First-principles data

Formula & Space group & Method & Result \\
\hline
tetragonal BaScSiF & P4/nmm, No. 129 & r2SCAN & unit cell volume 201.5 Å³; number of formula units Z 2 \\
monoclinic Y$_2$S$_3$ & C2/c, No. 15 & r²SCAN+D3(BJ) & unit cell volume 508.6 Å³; number of atoms in the cell 20; volume per atom 25.43 Å³ \\
orthorhombic KNbO$_3$ & Amm2, No. 38 & SevenNet-l3i5 (machine-learned potential) & unit cell volume 137.1 Å³; number of formula units Z 2 \\
In3S4 & C2/m & r2SCAN & unit cell volume 319.3 Å³; number of atoms in the cell 14 \\